Calculated properties

La₂GeH₂ in No. 139
functional: Boltzmann equation in r2SCAN
remark: without scattering by electrons; metallic, and in good metals electrons carry most of the heat; the lattice part leaves out scattering by electrons, so may be too high
ratio of the best direction's lattice thermal conductivity to the worst's at 300 K by the Boltzmann equation in r2SCAN: 1.38
lattice thermal conductivity in its worst direction at 300 K by the Boltzmann equation in r2SCAN: 2.69 W/(m K)
mean lattice thermal conductivity in r2SCAN at 300 K: 3.38 W/(m K)